Computed values

HoOH(110) (space group F-43m), 3.7 Å thick layer by HSE06 => computed band gap 4.29 eV
Hf3NH4 (space group R-3m) by PBEsol => rigidity modulus 60 GPa, Young's modulus 162 GPa
CoFe3(001) (space group Cmcm), CoFe3-terminated, with CoFe3 beneath by r2SCAN => surface formation energy 2.65 J m⁻²
a-InGeSe (atomic ratio In:Ge:Se = 13:22:65) by r2SCAN+rVV10 (remark: a learned potential made the glass) => material density 4.651 g/cm³, Young's modulus 20.995 GPa, CN_avg 2.919, mean bond length 2.494 Å, energy of formation from the elements -0.308 eV atom⁻¹
ordered BaZr0.5Ti0.5N2 (space group P4mm), conduction electrons by r2SCAN + SOC (remark: The undoped crystal's own electrons and holes change the coefficient by 10 μV/K or more up to 10¹⁸ per cm³ at 900 K, and the second set's often at heavier doping and lower temperature too. Those values hang on the gap, and on giving electrons and holes the same relaxation time. r2SCAN usually makes a gap too narrow. HSE06 gives these bands a gap of 1.86 eV) => (S²σ/τ)_max at T = 300 K 6.8 ×10¹⁰ W/(m K² s), (S²σ/τ)_max at T = 600 K 13 ×10¹⁰ W/(m K² s), (S²σ/τ)_max at T = 900 K 18 ×10¹⁰ W/(m K² s)
Ga9Pt2Ho3 (space group Immm), neutral Ga monovacancy, 2d site (0.5, 0, 0.5), under Ga-rich conditions by r2SCAN => formation energy 0.75 eV
Nb3TeI4Cl3 (space group P3m1) by HSE06 => computed direct gap Eg^dir 1.57 eV, computed fundamental gap including spin–orbit effects 1.45 eV, computed smallest same-k valence-to-conduction gap with SOC 1.54 eV
Ir4Y3Ge13 (space group Pm-3n) by r2SCAN => computed band gap 0.00 eV
SrPtZnGe2 (space group I-4m2) by r2SCAN => plasma frequency 5.10 eV, root-mean-square Fermi velocity 7.79 ×10⁵ m/s, resistivity–mean free path product (ρλ) 15.1 ×10⁻¹⁶ Ω m², smallest principal plasma frequency 4.94 eV, maximum Drude plasma frequency 5.41 eV, resistivity–mean free path product along the best axis 13.6 ×10⁻¹⁶ Ω m²
Pd7Ir (space group Fm-3m), neutral Ir monovacancy, 32 atoms per supercell by r2SCAN+SOC => electronic DOS in a window of about ±0.4 eV centered on the Fermi energy 1.580 states/eV per atom
Zn5Sr(100) (space group Pnma), Sr-terminated, with 2 Zn beneath by r2SCAN => WF 2.62 eV
Mo2BiS2 (space group P2_1/m) by r2SCAN (remark: metallic, and in good metals electrons carry most of the heat) => B/G 1.69, longitudinal speed of sound 4.19 km s⁻¹, S-wave velocity VS 2.41 km s⁻¹, average acoustic velocity 2.67 km s⁻¹, Debye temperature θD 292 K, minimal lattice thermal conductivity (k_min) 0.67 W/m-K
Au3Pt2La (space group P6/mmm) by r2SCAN => density of states at the Fermi level with spin-orbit coupling 0.23 per eV per atom
UNa2O3 (space group C2/m) by r2SCAN+U => average QTAIM charge of Na 0.87 e, average QTAIM charge of U 2.45 e, average QTAIM charge of O -1.40 e
TiWS2Se2 (space group P-6m2) by GFN1-xTB (tight binding) => cell volume per atom 17.6 Å³ per atom
Sc2Tl3SbS6 (space group C2/m) by r2SCAN => C11 99.2 GPa, C12 27.9 GPa, C13 33.1 GPa, C22 99.3 GPa, C23 33.2 GPa, C33 91.3 GPa
Ru2ZnO6 (space group P321) by r2SCAN => average phonon frequency 376 cm⁻¹, first-moment Debye temperature 722 K, max. phononic bandgap width 0 cm⁻¹, zero-point energy (ZPE) 70.0 meV per atom, isochoric specific heat capacity (298 K) 0.464 kJ/(kg K)
RhNi3Zr4 (space group Pmm2) by r2SCAN => (ρλ)_max (worst transport axis) 18.1 ×10⁻¹⁶ Ω m²
Sr2Pd3CuGe4 (space group P-4m2) by r2SCAN => incompressibility 83 GPa
Na3B3O4(OH)4 (space group Cc) by r2SCAN + SOC => valence-band spin-splitting energy 2 meV, energy separation of the spin-split conduction bands 0.00 meV
SnCu2Ca (space group P6_3/mmc) by r2SCAN => density of states at the Fermi energy 0.35 per eV per atom
NbLi4KO5 (space group P-1), Nb-site Ti by r2SCAN with HSE06 band edges => (-/0) thermodynamic transition level above the valence band edge 1.38 eV, (-/0) thermodynamic transition level below the conduction band edge 4.21 eV
MoAl6Cd4O16 (space group I-43m), holes by r2SCAN + SOC (remark: The holes are so heavy that they may hop rather than move in bands, which the calculation assumes) => thermopower at 900 K for a doping level of 1e+18 cm⁻³ 870 uV/K, thermopower at 900 K for a doping level of 1e+19 cm⁻³ 672 uV/K, thermopower at 900 K for a doping level of 1e+20 cm⁻³ 473 uV/K, thermopower at 900 K for a doping level of 1e+21 cm⁻³ 275 uV/K
HfRu(100) [Pm-3m]/Ni2Si(100) [Pnma] stack by r2SCAN+rVV10 => work per unit area to separate the interface into two free surfaces 4.93 J m⁻², minimum distance across the interface d_min 2.50 Å, work function difference (film minus the substrate) -0.17 eV